DFT results

| Crystal | Symmetry | Case | Functional | Surface energy γ [J/m²] |
|---|---|---|---|---|
| Zr2TaC2(131) slab | C2/c | Ta termination above Zr4C4 | r2SCAN | 2.0 |